Mo2Se3Te [P3m1] / optB88-vdW / volume of the conventional unit cell: 137.2 Å³ / number of atoms in the cell: 6 / volume per atom: 22.87 Å³
S3SeZn4 [P3m1, trigonal] / PBE+D3(BJ) / volume of the unit cell (8 atoms): 161.0 Å³
Au2CaSi2 [Fmmm, orthorhombic] / PBEsol / cell volume V (Z = 4): 370.4 Å³ / volume per atom: 18.52 Å³
GeHfO4 [P63mc, hexagonal] / r2SCAN / conventional cell volume: 301.3 Å³ / number of atoms in the cell: 12
BaO2Zn [Pnma, orthorhombic] / HSE06 / conventional cell volume (16 atoms): 262.7 Å³
RbK2PtO4 [I-4m2] / r2SCAN / conventional cell volume (Z = 2): 294.9 Å³
O8PbS2Zn [P-3, trigonal] / r2SCAN / volume of the conventional unit cell (Z = 1): 150.4 Å³
FrPdH2 [Cmcm] / r2SCAN / cell volume (16 atoms): 371.0 Å³ / volume per atom: 23.19 Å³
tau-B6Ni21Sc2 / r2SCAN / unit cell volume: 1146 Å³ / number of formula units Z: 4
Cd5S2SeTe2 [R3m] / PBEsol / conventional cell volume (hexagonal axes): 869.5 Å³ / number of formula units Z: 3
GaPbSrZn2 [Fmm2, orthorhombic] / PBEsol / unit cell volume (Z = 4): 451.0 Å³
CoNi7 [Fm-3m, cubic] / r2SCAN+rVV10 / cell volume (Z = 4): 334.9 Å³